Task: estimate the r2SCAN meta-GGA result for the (10-10) surface of HfMn<sub>2</sub> [P6<sub>3</sub>/mmc, #194] (remark: on the Mn side of (10−10), with the saddle 0.25 eV below the gas).
Answer: kinetic barrier to dissociative adsorption of NH<sub>3</sub> gas with the r2SCAN meta-GGA 0.00 eV